| crystal | symmetry | method | result |
|---|---|---|---|
| Ti4LaSr3N8 | Cmm2 | DFT (r2SCAN) | unit-cell volume 458.2 Å³; number of formula units Z 2 |
| 4H-Ge | P63/mmc | DFT-PBE | cell volume 191.8 Å³; number of atoms in the cell 8 |
| CoSi | Fm-3m | GFN1-xTB (tight binding) | unit cell volume (8 atoms) 104.4 Å³ |
| Ni3Au3Fe2 | Pmmm | EAM (force field) | volume of the conventional unit cell (8 atoms) 107.2 Å³ |
| SrBa2I6 | P-3 | r2SCAN+rVV10 | volume of the conventional unit cell 373.0 Å³; number of atoms in the cell 9; volume per atom 41.44 Å³ |
| ZrHfN2 | Pmmn | PET-OMat-S (machine-learned potential) | unit cell volume 95.24 Å³; number of formula units Z 2 |
| HgCa2Sr2 | I4/mmm | DFT (r2SCAN) | unit cell volume 408.2 Å³; number of atoms in the cell 10 |
| GaLaBi2O6 | R3 | MACE-MPA-0+D3(BJ) (machine-learned potential) | cell volume (hexagonal axes) 444.7 Å³; number of formula units Z 3 |
| Sn3SiGe2O12 | P2 | DFT (r2SCAN) | cell volume V (Z = 1) 288.8 Å³; volume per atom 16.04 Å³ |
| Al2In2NAs3 | Cm | DFT (r2SCAN) | volume of the unit cell 346.0 Å³; number of formula units Z 2 |
| Nb2TiC3 | P-3m1 | DFT (r2SCAN) | unit cell volume (6 atoms) 65.40 Å³ |
| BeCd11Hg12O24 | C2/m | r2SCANh | cell volume (Z = 2) 1464 Å³; volume per atom 15.25 Å³ |
| PtNiAl3 | P3m1 | DFT-PBEsol | volume of the unit cell 73.70 Å³; number of formula units Z 1 |
| Bi2Tl | P6/mmm | r2SCAN+rVV10 | unit cell volume (Z = 1) 93.66 Å³ |
| HfZrSnS6 | R3 | r2SCAN+D3(BJ) | unit cell volume (hexagonal axes, 27 atoms) 619.1 Å³ |
| Ir3HfB2 | P6/mmm | DFT (r2SCAN) | cell volume V 76.98 Å³; number of formula units Z 1 |